Computed values

triclinic F₆Hg₂Si [P1̄, triclinic] / r2SCAN+rVV10 / avg. Bader vol. (Hg): 23.7 Å³ / avg. Bader vol. (Si): 2.3 Å³ / avg. Bader vol. (F): 13.1 Å³
monoclinic BaK₂O₄Th [P2/m, monoclinic] / r²SCAN / avg. Bader vol. (K): 20.7 Å³ / avg. Bader vol. (Ba): 24.6 Å³ / avg. Bader vol. (Th): 19.2 Å³ / avg. Bader vol. (O): 17.8 Å³